Q: What does r²SCAN give for tetragonal Ca2NbO4 (space group I4/mmm)?
A: The cell volume is 188.7 Å³ and the number of formula units Z is 2.

Q: What does LDA give for trigonal Ag2Ga2Se3Te (space group P3m1)?
A: The cell volume (16 atoms) is 409.5 Å³.